Computed values

- LaPd6Zn [P4/mmm]: r2SCAN real relative permittivity (n² − k²) at 633 nm 2.0, imaginary part of the dielectric function at 633 nm 19